## BaLaZnRuO6 (P1)
r2SCAN meta-GGA results
volume of the unit cell: 127.9 Å³
number of atoms in the cell: 10

## HfSiS (P4/nmm)
r²SCAN+rVV10 results
unit cell volume: 98.64 Å³
number of formula units Z: 2

## Sc5SnTe5 (C2/m)
r2SCAN meta-GGA results
cell volume V: 606.2 Å³
number of atoms in the cell: 22
volume per atom: 27.56 Å³

## olivine LiCoAsO4
r²SCAN+U results
unit-cell volume: 305.8 Å³
number of formula units Z: 4

## K2LiGaF6 (Fm-3m)
SevenNet-0 (machine-learned potential) results
cell volume V: 533.5 Å³
number of formula units Z: 4
volume per atom: 13.34 Å³

## CoPd (P-6m2)
DFT (PBEsol) results
cell volume (2 atoms): 25.56 Å³

## V2SnWS8 (Pmm2)
rVV10 results
conventional cell volume: 234.0 Å³
number of formula units Z: 1

## La2PtAu (Amm2)
PET-OMat-S (machine-learned potential) results
cell volume V: 214.1 Å³
number of atoms in the cell: 8
volume per atom: 26.77 Å³

## RuO2 (P42/mnm)
r2SCAN meta-GGA results
unit cell volume: 62.34 Å³
number of formula units Z: 2

## Tl5In3C6 (Pm)
r2SCAN meta-GGA results
cell volume V: 259.1 Å³
number of formula units Z: 1
volume per atom: 18.50 Å³

## ZrIrCu (Cmcm)
SevenNet-0 (machine-learned potential) results
volume of the conventional unit cell (12 atoms): 199.4 Å³
volume per atom: 16.62 Å³

## V3Sb(PO4)6 (P1)
r2SCAN meta-GGA results
volume of the conventional unit cell: 434.9 Å³
number of formula units Z: 1
volume per atom: 12.79 Å³

## MgAuAg (I4mm)
r2SCAN meta-GGA results
conventional cell volume (6 atoms): 105.5 Å³

## Pt3S2 (Pnnm)
r²SCAN+rVV10 results
unit-cell volume: 166.2 Å³
number of atoms in the cell: 10

## SrRu2Si2 (I4/mmm)
TPSS results
unit cell volume (10 atoms): 181.0 Å³

## RhSbTe (Pca21)
r2SCAN meta-GGA results
unit cell volume (12 atoms): 268.3 Å³